Formula, Case, Theory, Remark, IP [eV]
ScGeBiTe4, sheet, LDA, doubtful, 5.95